First-principles data

At the r2SCAN meta-GGA level, ScCo<sub>6</sub>Sn<sub>6</sub> intermetallic (space group P6/mmm) shows a D<sub>calc</sub> of 8.70 g/cm3.